Zr₄Ag₃Pt₅Sn₄ (space group P-43m, #215) was studied in DFT-r2SCAN, where its volume of the unit cell (Z = 1) equals 299.2 Å³.
Within optB86b-vdW, W₂Au₃Zn (space group P4/mmm, #123) is found to have a volume of the unit cell (6 atoms) of 96.73 Å³ and a volume per atom of 16.12 Å³.
KPb₂NpBr₈ (space group P2/m, #10) was studied in r²SCAN+U, where its volume of the unit cell (Z = 1) equals 457.0 Å³ and its volume per atom equals 38.08 Å³.
Within DFT-r2SCAN, AcH₂ (space group Fm-3m, #225) is found to have a volume of the unit cell (12 atoms) of 207.4 Å³ and a volume per atom of 17.28 Å³.
Within DFT-r2SCAN, SrCaPt₃Cu (space group R3m, #160) is found to have a volume of the unit cell (hexagonal axes, Z = 3) of 337.4 Å³ and a volume per atom of 18.74 Å³.
Within DFT-r2SCAN, KBa₃Zn₃Al₂Si₁₈ (space group P23, #195) is found to have a volume of the unit cell (Z = 2) of 1153 Å³.
Within DFT-HSE06, MgAu₂SiTe₄ (space group I-42m, #121) is found to have a volume of the unit cell (Z = 2) of 489.0 Å³.
Ca₂AsH (space group P4/nmm, #129) was studied in SevenNet-l3i5 (machine-learned potential), where its volume of the unit cell (Z = 2) equals 165.7 Å³.
Within DFT-PBEsol, Ag₄Cu₂AsPSe₈ (space group C2, #5) is found to have a volume of the unit cell (32 atoms) of 741.9 Å³ and a volume per atom of 23.19 Å³.
Within DFT-r2SCAN, Ba₃Au₄Sn₄ (space group Immm, #71) is found to have a volume of the unit cell (Z = 2) of 643.1 Å³.
Nb3Al2 (space group P4/mbm) was studied in DFT-PBEsol, where its volume of the unit cell (10 atoms) equals 167.8 Å³.
Lu₃Al₂F₁₅ (space group P-1, #2) was studied in DFT-r2SCAN, where its volume of the unit cell equals 579.6 Å³, its number of atoms in the cell equals 40 and its volume per atom equals 14.49 Å³.